Simulation summary

formula; space group; method; Y 4d electron count per atom (filled states); E_F-referenced center of mass of the occupied Y 4d partial DOS [eV]; Au 5d electron count per atom (filled states); E_F-referenced center of mass of the occupied Au 5d partial DOS [eV]; Ga 4s electron count per atom (filled states); E_F-referenced center of mass of the occupied Ga 4s partial DOS [eV]
YAuGa3; I4mm; DFT-r2SCAN; 2.0; -2.67; 9.5; -5.73; 1.1; -7.07